* Ca2Zn2In [Immm]: r2SCAN small-sphere absorption in water over the 400–700 nm range 23 μm²/μm³, small-sphere absorption in water over the 700–1350 nm range 4.9 μm²/μm³